Computed values

BaPb2BrF5 (P4/nmm, tetragonal) by HSE -> high-frequency relative permittivity 3.40, refraction index 1.84, linear birefringence 0.082, reflectivity below the band gap 0.088, αel 18.3 Å³ per formula unit
perovskite ErFeO3 by r2SCAN+U and HSE06 -> high-frequency relative permittivity 4.95, ionic dielectric constant 18.7, refraction index 2.22, linear birefringence 0.057, reflectivity below the band gap 0.144, αel 7.50 Å³ per formula unit